We ran r2SCAN on Nb4W2Ge3C3 (C2/c) and found that its field gradient Vzz (W) is -4.29 ×10²¹ V/m² and its field gradient's asymmetry (W) is 0.33.
When Y3Ga4Al2 (C2/m) is calculated with r2SCAN, the field gradient Vzz (Al) is 0.78 ×10²¹ V/m², the field gradient's asymmetry (Al) is 0.31, the quadrupole coupling size (Al) is 2.75 MHz and the highest NQR line (Al) is 0.810 MHz.